Simulation summary

formula & symmetry & theory & result & experiment \\
\hline
rhombohedral Mn$_3$SnBr$_8$ (manganese tin bromide) & R-3m & r2SCAN+U+rVV10 & in-plane (ab) electron effective mass 1.8 mₑ & - \\
monoclinic K$_3$GaS$_3$ (potassium gallium sulfide) & C2/m & r2SCAN+rVV10 & electron effective mass m$_e$* at 21° to [101] 0.34 mₑ; electron m* (∥ b) 0.37 mₑ; electron effective mass m$_e$* at 13° to [10−1] 0.39 mₑ & - \\
BaIn2Te4 & Cccm & r2SCAN+rVV10 & conduction-band effective mass along a 0.26 mₑ; electron mass parallel to the c-axis 0.29 mₑ; electron m* (∥ b) 0.32 mₑ & - \\
Sc3InS6 & R3 & DFT-r2SCAN & in-plane (ab) electron effective mass 0.80 mₑ; electron mass parallel to the c-axis 1.3 mₑ & - \\
BaLuSi4N7 & P63mc & DFT-r2SCAN & in-plane (ab) electron effective mass 0.53 mₑ; electron mass parallel to the c-axis 0.44 mₑ & - \\
tetragonal barium tungsten oxide & I4$_1$/amd & DFT-r2SCAN & in-plane (ab) electron effective mass 1.1 mₑ; electron mass parallel to the c-axis 1.0 mₑ & - \\
rhombohedral LuCoO$_2$ (lutetium cobalt oxide) & R-3m & r2SCAN+U & in-plane (ab) electron effective mass 0.51 mₑ; electron mass parallel to the c-axis 0.85 mₑ & - \\
monoclinic lithium tetrabromogallate & P2$_1$/c & r2SCAN+rVV10 & effective electron mass at 8° to the a* axis 0.43 mₑ; electron effective mass m$_e$* at 8° from c 0.78 mₑ; electron m* (∥ b) 0.79 mₑ & - \\
Nd2MoTe4O14 & P-1 & DFT-r2SCAN & effective electron mass at 9° to the a* axis 1.2 mₑ; electron effective mass m$_e$* at 20° to [1−11] 2.3 mₑ; electron effective mass m$_e$* at 22° to [011] 8.0 mₑ & - \\
cinnabar-type HgSe & P3221 & r2SCAN+rVV10 & in-plane (ab) electron effective mass 0.65 mₑ; electron mass parallel to the c-axis 0.32 mₑ & HgSe (zinc blende, F-43m): electron mass = 0.03 m_e \\
orthorhombic ZnFeAlO$_4$ (zinc iron aluminum oxide) & Imma & r2SCAN+U & conduction-band effective mass along a 0.91 mₑ; electron m* (∥ b) 9.4 mₑ & - \\
hexagonal zirconium(III) bromide & P6$_3$/mcm & r2SCAN+rVV10 & in-plane (ab) electron effective mass 1.3 mₑ; electron mass parallel to the c-axis 2.7 mₑ & - \\
monoclinic Ge1 O4 W1 & C2/c & r2SCAN+U & electron m* (∥ b) 1.1 mₑ; effective electron mass at 24° to the ab-plane normal 1.9 mₑ; electron effective mass m$_e$* at 4° to [10−1] 3.2 mₑ & - \\
trigonal ZrSnCl$_6$ (zirconium tin chloride) & P-31c & r2SCAN+rVV10 & in-plane (ab) electron effective mass 11 mₑ; electron mass parallel to the c-axis 35 mₑ & - \\
orthorhombic ZnNiSnO$_4$ (zinc nickel tin oxide) & Imma & r2SCAN+U & electron mass parallel to the c-axis 0.27 mₑ; conduction-band effective mass along a 0.28 mₑ; electron m* (∥ b) 0.28 mₑ & - \\
orthorhombic Y$_2$HfO$_5$ (yttrium hafnium oxide) & Pnma & DFT-r2SCAN & electron m* (∥ b) 0.67 mₑ; conduction-band effective mass along a 0.69 mₑ; electron mass parallel to the c-axis 1.5 mₑ & - \\
C13H8BrClFNO & P-1 & r2SCAN+rVV10 & electron effective mass m$_e$* at 14° to [1−11] 3.1 mₑ; effective electron mass at 25° to the a* axis 11 mₑ; electron effective mass m$_e$* at 20° to [011] 27 mₑ & - \\
triclinic C$_{22}$H$_{32}$Na$_2$O$_{16}$ & P-1 & r2SCAN+rVV10 & conduction-band effective mass along a 2.6 mₑ & - \\
monoclinic Cs$_2$PaPu$_2$Se$_6$ (cesium protactinium plutonium selenide) & C2/m & r2SCAN+rVV10 & conduction-band effective mass along a 13 mₑ; electron m* (∥ b) 19 mₑ & - \\
rhombohedral Cd1 F6 Se1 & R-3 & DFT-r2SCAN & in-plane (ab) electron effective mass 1.3 mₑ; electron mass parallel to the c-axis 0.82 mₑ & - \\
trigonal Ag1 F6 K1 Te1 & P3 & DFT-r2SCAN & in-plane (ab) electron effective mass 3.0 mₑ; electron mass parallel to the c-axis 1.2 mₑ & - \\
orthorhombic As1 Ge1 S1 & Pnna & r2SCAN+rVV10 & electron m* (∥ b) 0.48 mₑ; electron mass parallel to the c-axis 0.51 mₑ; conduction-band effective mass along a 0.60 mₑ & - \\
AuSO4 & Pbca & r2SCAN+rVV10 & electron mass parallel to the c-axis 16 mₑ; conduction-band effective mass along a 16 mₑ; electron m* (∥ b) 41 mₑ & - \\
monoclinic I2 Pa1 Te1 & Cm & r2SCAN+rVV10 & conduction-band effective mass along a 7.5 mₑ; electron m* (∥ b) 7.8 mₑ & - \\